Within r²SCAN, harmonic, HfCoBe (Pnma) is found to have a highest lattice vibrational frequency from the r2SCAN meta-GGA of 552 1/cm, a lowest cell-doubling phonon frequency (r2SCAN, negative if imaginary) of 55 1/cm, a r2SCAN ratio of the top to the bottom of the first phonon gap (1 if gapless) of 1.77 and a C_V per unit volume at 298 K (r²SCAN, harmonic) of 2.712 MJ/(m³·K).

La2Au3In5 (Cmc2_1) was studied in r²SCAN, harmonic, where its highest lattice vibrational frequency from the r2SCAN meta-GGA equals 166 1/cm, its lowest cell-doubling phonon frequency (r2SCAN, negative if imaginary) equals 19 1/cm, its r2SCAN ratio of the top to the bottom of the first phonon gap (1 if gapless) equals 1, its one-dimensional root-mean-square displacement of gold at 0 K from r2SCAN equals 0.0371 Å, its r2SCAN Au-projected mean phonon frequency ⟨ω⟩ equals 76 1/cm and its Au-sublattice mean force constant at the r2SCAN level equals 80 N/m.